{"compound": "lanthanum indate", "space_group": "P2_1/m", "method": "PBEsol", "In-site bond length averaged over the 5 nearest neighbours [Å]": 2.124}